formula  symmetry  theory  remark  total spin moment [μB per formula unit]
Co5NiO8  R3m  r2SCAN  another spin order may be lower  0.99